formula, symmetry, case, theory, remark, result
luzonite-type In3GaAs4, P-43m, antisite As on the Ga sublattice, r²SCAN+rVV10 with HSE06 band edges, -, ZPL energy for electron capture by the +2 charge state 0.37 eV; reorganization energy for electron capture by the q = +2 defect 0.17 eV; mean phonon energy of the q → q − 1 electron-capture transition with q = +2 22 meV; lower limit on the Huang–Rhys factor for electron capture by a center of charge +2 7.7; classical barrier for electron capture by multiphonon emission at a center of charge +2 0.06 eV
MgTi2O2(PO4)2, P2_1/c, "vacant O site, Wyckoff position 4e at (0.23, 0.16, 1.0)", r²SCAN with HSE06 band edges, further charges may be stable, zero-phonon line energy E_ZPL for capture of a hole by the defect with charge +1 3.59 eV; average phonon energy for hole capture in charge state +1 90 meV; emission peak energy for radiative hole capture in charge state +1 2.65 eV